Computed values

| compound | space group | method | result |
|---|---|---|---|
| ZnAl2 | I4/mmm | r²SCAN | energy above hull (E_hull) 31 meV/atom; E_coh 2.85 eV per atom; DOS at EF 0.36 per eV per atom; Sommerfeld constant without mass enhancement 2.52 mJ/(mol K²); calculated density 4.27 g cm⁻³ |
| Mn3Ni12Sn | P4/mmm | r²SCAN | energy above hull (E_hull) 12 meV/atom; E_coh 4.47 eV per atom; DOS at EF 0.54 per eV per atom; Sommerfeld constant without mass enhancement 20.5 mJ/(mol K²); calculated density 8.88 g cm⁻³; SOC-corrected formation energy -0.173 eV per atom |
| La2NiRhGe4 | Amm2 | r²SCAN | energy above hull (E_hull) 1 meV/atom; E_coh 5.05 eV per atom; DOS at EF 0.46 per eV per atom; Sommerfeld constant without mass enhancement 8.72 mJ/(mol K²); calculated density 7.57 g cm⁻³ |
| CeCu2Sn2 | P4/nmm | r²SCAN | energy above hull (E_hull) 0.0 meV/atom; E_coh 4.10 eV per atom; DOS at EF 0.46 per eV per atom; Sommerfeld constant without mass enhancement 5.45 mJ/(mol K²); calculated density 7.93 g cm⁻³; SOC-corrected formation energy -0.438 eV per atom |
| Y10Ga3Sb3 | P-62m | r²SCAN | energy above hull (E_hull) 2 meV/atom; E_coh 4.45 eV per atom; DOS at EF 0.46 per eV per atom; Sommerfeld constant without mass enhancement 17.1 mJ/(mol K²); calculated density 5.61 g cm⁻³; SOC-corrected formation energy -0.869 eV per atom |
| Ta4CN | C2/m | r²SCAN | energy above hull (E_hull) 47 meV/atom; E_coh 8.20 eV per atom; DOS at EF 0.38 per eV per atom; Sommerfeld constant without mass enhancement 5.34 mJ/(mol K²); calculated density 15.29 g cm⁻³; SOC-corrected formation energy -0.833 eV per atom |
| Rb4Pa3Si4O17 | C2/m | r²SCAN | energy above hull (E_hull) 0.0 meV/atom; E_coh 6.35 eV per atom; DOS at EF 0.38 per eV per atom; Sommerfeld constant without mass enhancement 25.2 mJ/(mol K²); calculated density 4.76 g cm⁻³; SOC-corrected formation energy -3.181 eV per atom |
| Ti4MoNi3 | Pmmm | r²SCAN | energy above hull (E_hull) 40 meV/atom; E_coh 5.09 eV per atom; DOS at EF 0.94 per eV per atom; Sommerfeld constant without mass enhancement 17.76 mJ/(mol K²); calculated density 6.91 g cm⁻³ |
| Cr3NiSb4 | P-3m1 | r²SCAN | energy above hull (E_hull) 23 meV/atom; E_coh 3.31 eV per atom; DOS at EF 0.25 per eV per atom; Sommerfeld constant without mass enhancement 4.72 mJ/(mol K²); calculated density 7.26 g cm⁻³; SOC-corrected formation energy -0.149 eV per atom |
| Sc6PtCu2 | Immm | r²SCAN | energy above hull (E_hull) 46 meV/atom; E_coh 4.62 eV per atom; DOS at EF 0.85 per eV per atom; Sommerfeld constant without mass enhancement 18.09 mJ/(mol K²); calculated density 5.55 g cm⁻³; SOC-corrected formation energy -0.439 eV per atom |
| Ti6ZnAl3 | P2_1/m | r²SCAN | energy above hull (E_hull) 28 meV/atom; E_coh 4.36 eV per atom; DOS at EF 0.42 per eV per atom; Sommerfeld constant without mass enhancement 9.9 mJ/(mol K²); calculated density 4.42 g cm⁻³ |
| LaScCu2Ga2 | P-3m1 | r²SCAN | energy above hull (E_hull) 0.0 meV/atom; E_coh 4.13 eV per atom; DOS at EF 0.45 per eV per atom; Sommerfeld constant without mass enhancement 6.36 mJ/(mol K²); calculated density 6.47 g cm⁻³ |
| Pd2CuGe4 | R-3m | r²SCAN | energy above hull (E_hull) 141 meV/atom; E_coh 4.04 eV per atom; DOS at EF 0.34 per eV per atom; Sommerfeld constant without mass enhancement 5.53 mJ/(mol K²); calculated density 7.92 g cm⁻³ |
| Y3Ru2Zn3 | Cmcm | r²SCAN | energy above hull (E_hull) 48 meV/atom; E_coh 4.02 eV per atom; DOS at EF 0.57 per eV per atom; Sommerfeld constant without mass enhancement 10.72 mJ/(mol K²); calculated density 6.89 g cm⁻³ |
| CaPd5Bi2 | I4/mmm | r²SCAN | energy above hull (E_hull) 83 meV/atom; E_coh 3.76 eV per atom; DOS at EF 0.45 per eV per atom; Sommerfeld constant without mass enhancement 8.40 mJ/(mol K²); calculated density 10.68 g cm⁻³; SOC-corrected formation energy -0.330 eV per atom |
| Mg2Co5GeB2 | P4/mbm | r²SCAN | energy above hull (E_hull) 25 meV/atom; E_coh 4.53 eV per atom; DOS at EF 0.26 per eV per atom; Sommerfeld constant without mass enhancement 6.1 mJ/(mol K²); calculated density 6.89 g cm⁻³ |
| Mn3SbO8 | P6_3mc | r2SCAN+U | energy above hull (E_hull) 95 meV/atom; DOS at EF 0.22 per eV per atom; Sommerfeld constant without mass enhancement 6.4 mJ/(mol K²); calculated density 5.14 g cm⁻³; SOC-corrected formation energy -1.734 eV per atom |
| Sr3Pd4Bi2Sb2 | P-3m1 | r2SCAN+rVV10 | energy above hull (E_hull) 73 meV/atom; E_coh 3.88 eV per atom; DOS at EF 0.29 per eV per atom; Sommerfeld constant without mass enhancement 7.5 mJ/(mol K²); calculated density 8.07 g cm⁻³; SOC-corrected formation energy -0.752 eV per atom |
| Ba2GaBi5 | I4mm | r2SCAN+rVV10 | energy above hull (E_hull) 109 meV/atom; E_coh 3.04 eV per atom; DOS at EF 0.48 per eV per atom; Sommerfeld constant without mass enhancement 9.04 mJ/(mol K²); calculated density 8.23 g cm⁻³; SOC-corrected formation energy -0.536 eV per atom |
| KAgBr3 | R-3c | r2SCAN+rVV10 | energy above hull (E_hull) 9 meV/atom; E_coh 2.71 eV per atom; DOS at EF 0.26 per eV per atom; Sommerfeld constant without mass enhancement 3.10 mJ/(mol K²); calculated density 4.38 g cm⁻³ |
| Ni2RhZn4 | I4/mmm | r²SCAN | energy above hull (E_hull) 57 meV/atom; E_coh 3.22 eV per atom; DOS at EF 0.37 per eV per atom; Sommerfeld constant without mass enhancement 6.16 mJ/(mol K²); calculated density 8.41 g cm⁻³ |
| Ti5NbSn2 | I4/mmm | r²SCAN | energy above hull (E_hull) 40 meV/atom; E_coh 4.86 eV per atom; DOS at EF 0.71 per eV per atom; Sommerfeld constant without mass enhancement 13.44 mJ/(mol K²); calculated density 6.56 g cm⁻³; SOC-corrected formation energy -0.312 eV per atom |
| Y6AuBr10 | P-1 | r2SCAN+rVV10 | energy above hull (E_hull) 28 meV/atom; E_coh 4.42 eV per atom; DOS at EF 0.32 per eV per atom; Sommerfeld constant without mass enhancement 12.9 mJ/(mol K²); calculated density 4.90 g cm⁻³; SOC-corrected formation energy -1.801 eV per atom |
| Mg3IrCu2 | P-3m1 | r²SCAN | energy above hull (E_hull) 58 meV/atom; E_coh 3.53 eV per atom; DOS at EF 0.28 per eV per atom; Sommerfeld constant without mass enhancement 4.02 mJ/(mol K²); calculated density 7.26 g cm⁻³; SOC-corrected formation energy -0.182 eV per atom |